Calculated properties

1. TaNb2CN2 (P-6m2): rVV10 conventional cell volume 68.46 Å³, number of formula units Z 1, volume per atom 11.41 Å³
2. HfTaNb14 (Cmmm): r2SCAN conventional cell volume (Z = 2) 583.7 Å³, volume per atom 18.24 Å³